{"compound": "orthorhombic ZnY2S4", "space_group": "Pnma, orthorhombic", "system": "vanadium dopant on a zinc site", "method": "r2SCAN with HSE06 band edges", "remark": "further charges may be stable", "zero phonon line (hole capture at charge 0) [eV]": 1.98, "relaxation energy (hole capture at charge 0) [eV]": 0.57, "mean phonon energy (hole capture at charge 0) [meV]": 35, "lower bound on the Huang Rhys factor (hole capture at charge 0)": 16.4, "classical barrier to nonradiative capture (hole capture at charge 0) [eV]": 0.86, "emission peak if radiative (hole capture at charge 0) [eV]": 1.41}
{"compound": "orthorhombic Sn3TiO8", "space_group": "Immm, orthorhombic", "system": "niobium dopant on a titanium site (NbTi)", "method": "DFT-HSE06", "remark": "further charges may be stable", "zero phonon line (hole capture at charge 0) [eV]": 2.97, "relaxation energy (hole capture at charge 0) [eV]": 0.78, "mean phonon energy (hole capture at charge 0) [meV]": 82, "lower bound on the Huang Rhys factor (hole capture at charge 0)": 9.6, "classical barrier to nonradiative capture (hole capture at charge 0) [eV]": 1.54, "emission peak if radiative (hole capture at charge 0) [eV]": 2.19}
{"compound": "tetragonal Zn5TeSe4", "space_group": "I-4m2, tetragonal", "system": "tellurium-on-zinc antisite defect (TeZn), site multiplicity 4, Wyckoff letter e, coordinates 0 0 0.19", "method": "r2SCAN with HSE06 band edges", "remark": "further charges may be stable", "zero phonon line (electron capture at charge +1) [eV]": 1.38, "relaxation energy (electron capture at charge +1) [eV]": 0.45, "mean phonon energy (electron capture at charge +1) [meV]": 18, "classical barrier to nonradiative capture (electron capture at charge +1) [eV]": 0.49, "emission peak if radiative (electron capture at charge +1) [eV]": 0.94, "emission width at 300 K (electron capture at charge +1) [eV]": 0.37}
{"compound": "monoclinic Bi2TeO6", "space_group": "P2_1/c, monoclinic", "system": "bismuth monovacancy (VBi)", "method": "r2SCAN with HSE06 band edges", "zero phonon line (electron capture at charge -2) [eV]": 2.86, "relaxation energy (electron capture at charge -2) [eV]": 1.39, "mean phonon energy (electron capture at charge -2) [meV]": 50, "lower bound on the Huang Rhys factor (electron capture at charge -2)": 27.8, "classical barrier to nonradiative capture (electron capture at charge -2) [eV]": 0.39, "emission peak if radiative (electron capture at charge -2) [eV]": 1.47}